Simulation summary

## monoclinic HfYF₇ in No. 4
r²SCAN results
spontaneous polarization Ps: 0.0 μC/cm²
ferroelectric switching barrier (upper bound): 0.3 meV atom⁻¹
upper limit on the depth of the polar energy well: 0.3 meV atom⁻¹
total-energy difference E(nonpolar reference) − E(polar): 0.3 meV atom⁻¹

## orthorhombic BeCdSe₂ in No. 33
r²SCAN results
spontaneous polarization Ps: 58.6 μC/cm²
ferroelectric switching barrier (upper bound): 206 meV atom⁻¹
upper limit on the depth of the polar energy well: 206 meV atom⁻¹
intrinsic coercive field Ec (upper bound): 37.3 MV/cm
total-energy difference E(nonpolar reference) − E(polar): 206 meV atom⁻¹

## orthorhombic AlFe₂YSr₂O₇ in No. 46
r2SCAN+U results
spontaneous polarization Ps: 10.0 μC/cm²
ferroelectric switching barrier (upper bound): 27.9 meV atom⁻¹

## monoclinic WNiDyNaO₆ in No. 4
r2SCAN+U results
remark: 4f levels left out
spontaneous polarization Ps: 19.9 μC/cm²
ferroelectric switching barrier (upper bound): 36.4 meV atom⁻¹
upper limit on the depth of the polar energy well: 36.4 meV atom⁻¹
intrinsic coercive field Ec (upper bound): 40.0 MV/cm
total-energy difference E(nonpolar reference) − E(polar): 36.4 meV atom⁻¹